Crystal  Space group  Functional  Conduction-band density-of-states effective mass [m₀]  Effective density of states in the conduction band at 300 K [cm⁻³]  Energy offset of the second conduction band from the first [eV]  Effective mass (holes) [m₀]  Hole DOS effective mass [m₀]  Effective valence band density of states (300 K) [cm⁻³]
K7NbP4  Pmn21  r2SCAN+rVV10  6.6  4.2e+20  0.00  5.3  5.9  3.6e+20
Ca2P2Se6  P21/c  DFT-r2SCAN  2.4  9.4e+19  0.00  1.8  4.1  2.1e+20